Simulation summary

Within r²SCAN+U, tetragonal Cs3MoF8 (space group I-42m) is found to have a magnetic moment of 0.1 μB/atom.
alpha-Ba2ZrF8 was studied in r²SCAN, where its magnetic moment equals 0.0 μB/atom.
Within r²SCAN, rhombohedral Cs4AgBiTe (space group R3m) is found to have a magnetic moment of 0.0 μB/atom.
monoclinic Sr2Ru3O8 (space group C2/m) was studied in r²SCAN, where its magnetic moment equals 0.0 μB/atom.
orthorhombic Sc3S (space group Cmcm) was studied in r²SCAN (remark: the magnetic order is undecided), where its magnetic moment equals 0.0 μB/atom.
A (110) slab of half-Heusler MnRhSb (film thickness 10.6 Å) was studied in r²SCAN, where its magnetic moment equals 1.3 μB/atom.
Within r²SCAN, cubic La3In2Ga3O12 (space group Ia-3d) is found to have a magnetic moment of 0.0 μB/atom.
orthorhombic MnPtNi4 (space group Cmmm) was studied in r²SCAN+rVV10, where its magnetic moment equals 1.2 μB/atom.